## YScNb3C4 in Cm, +1.2% biaxial strain in the (001) plane
DFT-r2SCAN results
maximum distance from Sc to its first-shell neighbors: 2.447 Å
(001) out-of-plane strain: -0.643 %